GGA-PBEsol run on Ta2W3Mo3 [Pmm2], neutral Ta vacancy (next to 4 Mo, 4 Ta and 6 W), 32-atom cell finished: mean density of states in a window of roughly ±0.4 eV centred on EF = 0.574 states/eV per atom
HSE12s run on Sr2NiCuSb2 [P-6m2], neutral Ni vacancy, 24-atom cell (remark: doubtful) finished: mean density of states in a window of roughly ±0.4 eV centred on EF = 0.227 states/eV per atom
GGA-PBEsol run on Y8P3S4 [C2/m], neutral vacant Y site (Va_Y) (next to 2 P and 3 S), 30-atom cell finished: mean density of states in a window of roughly ±0.4 eV centred on EF = 0.365 states/eV per atom
SOGGA run on SrMgAg2In2 [C2/m] finished: mean density of states in a window of roughly ±0.4 eV centred on EF = 0.416 states/eV per atom
GGA-PBEsol run on CoPd2 [Cmcm], spins up-down-up-down finished: mean density of states in a window of roughly ±0.4 eV centred on EF = 1.714 states/eV per atom, highest spin moment of any atom = 1.815 μ_B, relative energy vs. the run started with all spins parallel = 279.1 meV per Co atom
r2SCAN meta-GGA run on cubic BaOsO3, neutral vacant Ba site (Va_Ba), 35-atom cell finished: mean density of states in a window of roughly ±0.4 eV centred on EF = 0.369 states/eV per atom, spin polarisation near the Fermi level = -0.09 %, highest spin moment of any atom = 1.044 μ_B
HISS run on Sc3Ni2Cu [P-3m1], -2.4% biaxial strain in the (0001) plane, other dimensions held finished: mean density of states in a window of roughly ±0.4 eV centred on EF = 0.479 states/eV per atom, total energy per atom referenced to zero strain = 15.54 meV atom⁻¹, average in-plane stress (tensile positive) = -6.746 GPa
AM05 run on Sr4Cr2C [I4_1/amd] (remark: not the ground state) finished: mean density of states in a window of roughly ±0.4 eV centred on EF = 0.840 states/eV per atom, spin polarisation near the Fermi level = 7.51 %, highest spin moment of any atom = 4.937 μ_B
HSEsol run on Sr2Rh4Sn3Bi [P-4m2], neutral vacant Rh site (Va_Rh) (site 1 of 3), 30-atom cell finished: mean density of states in a window of roughly ±0.4 eV centred on EF = 0.415 states/eV per atom
SOGGA run on Cu3AsS2Se2 [Fmm2], Sb dopant on an As site (Sb_As), 1 in 4 finished: mean density of states in a window of roughly ±0.4 eV centred on EF = 0.334 states/eV per atom
GGA-PBEsol run on Y2Au3Al4Sn [P-4m2], neutral Al vacancy (site 1 of 3), 40-atom cell finished: mean density of states in a window of roughly ±0.4 eV centred on EF = 0.384 states/eV per atom
optB88-vdW run on PtNi3Si5 [P3m1], In dopant on a Si site (In_Si) (site 5 of 5), 1 in 20 finished: mean density of states in a window of roughly ±0.4 eV centred on EF = 0.305 states/eV per atom
r2SCAN meta-GGA run on Mg2Cu3Ge [R-3m], Al dopant on a Ge site (Al_Ge), 1 in 4 finished: mean density of states in a window of roughly ±0.4 eV centred on EF = 0.242 states/eV per atom
r2SCAN meta-GGA run on Ti2Ir2NiCuAl2 [P-4m2], neutral Ir on the Ti site (Ir_Ti), 32-atom cell finished: mean density of states in a window of roughly ±0.4 eV centred on EF = 0.576 states/eV per atom
LAK run on Al8As3PSb4 [R-3m] finished: mean density of states in a window of roughly ±0.4 eV centred on EF = 0.324 states/eV per atom
HSE06 hybrid DFT run on Ca2Au3Bi [P6/mmm], Mg dopant on a Ca site (Mg_Ca) (next to 8 Au, 4 Bi and 2 Ca), 8.33% Mg (remark: doubtful) finished: mean density of states in a window of roughly ±0.4 eV centred on EF = 0.271 states/eV per atom